Calculated properties

PBEsol gives the CoPd₆AuSe₄S₄ (100) surface (P4̄) a work function of 5.12 eV.

r2SCAN gives Dy₂Co₃Ge₅ (C2/c) (remark: 4f levels left out) a computed band gap of 0.00 eV.

r²SCAN shifted to the HSE06 gap predicts that LiAgTcCl₆ (P3̄1c) has a refractive index at long wavelengths of 2.12, an electronic permittivity of 4.50, a refractive index at 589 nm of 2.28, a birefringence at long wavelengths of 0.022, a birefringence at 589 nm of 0.041 and an onset of direct absorption at 1 per μm of 2.74 eV.

r²SCANh gives Pb2(VO)3(SeO3)5 (Pnma) a computed least direct gap of 3.19 eV.